| Compound | Symmetry | Functional | Maximum ρλ over the transport axes [×10⁻¹⁶ Ω m²] |
|---|---|---|---|
| Cu2AuSi | Pnma, #62 | DFT-r2SCAN | 16.9 |